{"formula": "SrCuO2", "sg": "P6/mmm", "xc": "r²SCAN, by a search for non-collinear orders", "total magnetization from a noncollinear calculation [μB per formula unit]": 0.00}